DFT results

## AuAgMo₁₆ [C2/m]
PET-MAD-S 1.6 (machine-learned potential) results
energy of formation: 0.1 eV per atom

## MoSeCl [P-1]
r²SCAN+rVV10 results
energy of formation: -0.9 eV per atom

## In₂CaSb [P4/mmm]
r²SCAN+SOC results
energy of formation: -0.5 eV per atom

## ScCl [R3̄m]
r²SCAN results
energy of formation: -1.7 eV per atom

## K2AuO2 [I4/mmm]
r²SCAN results
energy of formation: -1.1 eV per atom

## ordered Mg₀.₂₅Cd₀.₂₅Zn₀.₅Se [R3m]
MACE-MPA-0 (machine-learned potential) results
energy of formation: -0.8 eV per atom

## SnZr [Cmcm]
RPA@r²SCAN results
energy of formation: -0.5 eV per atom

## LaInS2 [Pmma]
GGA-PBEsol results
energy of formation: -1.1 eV per atom

## YCu8 [R-3m]
r²SCAN results
energy of formation: -0.1 eV per atom

## NbW2S5Te [Cm]
LDA results
remark: doubtful: it includes the strain energy of another functional's geometry
energy of formation: -0.9 eV per atom

## Ta₅Na₂C₆ [R3̄m]
r²SCAN results
energy of formation: -0.4 eV per atom

## La2FeRuAl6 [P4/mmm], 2 + 2 superlattice
MACE-MPA-0 (machine-learned potential) results
energy of formation: -0.5 eV per atom

## Sc3Ru2Fe [P4/mmm]
GGA-PBEsol results
energy of formation: -0.4 eV per atom

## C₁₂H₁₂CuN₂O₆ [Cc]
r²SCAN+rVV10 results
energy of formation: -0.4 eV per atom

## GaCdHgNaPo₄ [I4̄]
HSE06+D3 results
energy of formation: -0.3 eV per atom

## BiAu₆Sc [P4/mmm]
LDA results
remark: doubtful: it includes the strain energy of another functional's geometry
energy of formation: -0.3 eV per atom

## VO₂F [Cc]
r²SCAN results
energy of formation: -2.6 eV per atom

## SnPb₇S₈ [Fm3̄m]
GGA-PBEsol results
energy of formation: -0.6 eV per atom

## ZrS [P6₃/mmc]
GGA-PBEsol results
energy of formation: -1.7 eV per atom

## Al₂Hf [Fd3̄m]
r²SCAN results
energy of formation: -0.5 eV per atom

## K2BaS2 [I4/mmm]
WC results
energy of formation: -1.2 eV per atom

## CsCl-type BeTi
GGA-PBEsol results
energy of formation: -0.1 eV per atom

## Pt₄Os [R3̄m]
r²SCAN results
energy of formation: 0.0 eV per atom

## Hf2Co [Fd-3m]
r²SCAN results
energy of formation: -0.2 eV per atom